Sc3Au4Al2 (C2/m) by DFT (r2SCAN) -> width of the energy range where the principal components of Re ε differ in sign 0.00 eV, mean interband ε″ (800–2500 nm) 36
Pt2GeO6 (C2/m), calculated at 600 K by r2SCAN+rVV10 -> cubic force at classical thermal amplitudes (% of harmonic) 16, four-phonon scattering as a percentage of all scattering of heat-carrying phonons 7, percentage contribution of tunneling to thermal conductivity 1